(010) Ca2LaRh surface (space group Cmcm), La termination above 2 Ca by r²SCAN → energy per unit area to cleave the crystal 60.3 meV/Å², direction-averaged surface stress (tensile positive) 0.0 N/m